DFT results

Fm-3m ThP(100) on Fm-3m CoSi2(110) | r2SCAN+rVV10 | interfacial work of separation: 2.12 J/m^2 | shortest film–substrate distance: 2.47 angstrom | work function difference (film minus the substrate): -2.15 eV
cubic NaBr(110)/tetragonal Cu<sub>2</sub>HgSiTe<sub>4</sub>(110) junction, lattice match 3 | r2SCAN+rVV10 | interfacial work of separation: 0.421 J/m^2 | shortest film–substrate distance: 2.39 angstrom | interface dipole Δ: -0.704 eV
hexagonal Zr<sub>5</sub>Ge<sub>3</sub>(10-10)/hexagonal LaCu<sub>2</sub>(10-11) junction | r2SCAN+rVV10 | interfacial work of separation: 2.67 J/m^2 | shortest film–substrate distance: 2.41 angstrom | work function difference (film minus the substrate): 0.369 eV
cubic GaAs(110)/cubic SiC<sub>2</sub>N<sub>4</sub>(110) junction | r2SCAN+rVV10 | interfacial work of separation: 0.24 J/m^2 | shortest film–substrate distance: 2.54 angstrom | interface dipole Δ: 0.68 eV
tetragonal PbF<sub>4</sub>(001)/monoclinic Ga<sub>2</sub>O<sub>3</sub>(100) junction | r2SCAN+rVV10 | interfacial work of separation: 0.343 J/m^2 | shortest film–substrate distance: 2.12 angstrom | interface dipole Δ: 1.28 eV
Fm-3m CoSi2(111) on P63mc GaN(0001)A | r2SCAN+rVV10 (remark: this method failed a lab check: work of separation) | interfacial work of separation: 3.07 J/m^2
Na(110)–TaB(111) interface | r2SCAN+rVV10 | interfacial work of separation: 1.36 J/m^2 | work of adhesion (capped at twice the metal surface energy): 0.53 J/m^2 | contact angle (CA): 0 degrees | interfacial separation: 2.33 angstrom
cubic GaP(110)/tetragonal AgAuF<sub>4</sub>(110) junction | r2SCAN+rVV10 | interfacial work of separation: 1.64 J/m^2 | shortest film–substrate distance: 1.60 angstrom | interface dipole Δ: -1.05 eV
cubic Li<sub>2</sub>Se(111)/rhombohedral Ga<sub>2</sub>O<sub>3</sub>(0001) junction | r2SCAN+rVV10 | interfacial work of separation: 1.38 J/m^2 | shortest film–substrate distance: 1.89 angstrom | interface dipole Δ: -1.06 eV
Fd-3m PrPt2(111) on R-3c IrF3(01-12) | r2SCAN+rVV10 (remark: this method failed a lab check: work of separation) | interfacial work of separation: 3.12 J/m^2
monoclinic PrCuS2(001) covered by cubic Ta(110) | r2SCAN+rVV10 (remark: this method failed a lab check: work of separation) | interfacial work of separation: 2.42 J/m^2
Pb(111) on CoSi(110) (FeSi structure) | r2SCAN+rVV10 | interfacial work of separation: 1.27 J/m^2 | work of adhesion (capped at twice the metal surface energy): 0.93 J/m^2 | contact angle (CA): 0 degrees | interfacial separation: 1.85 angstrom